tetragonal silver tetrachloroaluminate (AgAlCl<sub>4</sub>) (space group I-4, no. 82) by r2SCAN+rVV10 -> conventional cell volume (12 atoms) 318.6 Å³, volume per atom 26.55 Å³